crystal, space group, method, result
tetragonal La₂NiO₄, I4/mmm, r²SCAN+U, unit cell volume 189.0 Å³; number of formula units Z 2; volume per atom 13.50 Å³
orthorhombic GaAl₄Sb₅, Imm2, PET-OMAD-S (machine-learned potential), conventional cell volume 580.3 Å³; number of formula units Z 2
orthorhombic LiFeRuO₄, Imma, r²SCAN+U, unit cell volume 291.2 Å³; number of formula units Z 4; volume per atom 10.40 Å³
orthorhombic Y₄ZnTe₃, Cmmm, r²SCAN+rVV10, unit-cell volume (16 atoms) 451.0 Å³
fluorite-type CoSi2, Fm-3m, GFN1-xTB (tight binding), unit cell volume (Z = 4) 164.1 Å³; volume per atom 13.68 Å³
trigonal barium antimonate, P3̄1m, r2SCAN meta-GGA, cell volume V 142.5 Å³; number of atoms in the cell 9
YRu2Ga2C, P4/mmm, DFT (PBEsol), conventional cell volume 89.77 Å³; number of formula units Z 1
trigonal Sn₂VF₆, P3̄m1, r²SCAN+U, unit-cell volume 140.2 Å³; number of atoms in the cell 9; volume per atom 15.58 Å³
PtGe, P213, DFT-LDA, conventional cell volume 126.6 Å³; number of atoms in the cell 8; volume per atom 15.83 Å³
tetragonal Tb₅BS₄, I4/m, r²SCAN+rVV10, conventional cell volume 417.8 Å³; number of atoms in the cell 20
cubic ZrBi, P2₁3, HSE06 hybrid DFT, cell volume V (Z = 4) 193.0 Å³
monoclinic K₂Mn₆O₁₃, C2/m, PBE+U, conventional cell volume 520.4 Å³; number of formula units Z 2; volume per atom 12.39 Å³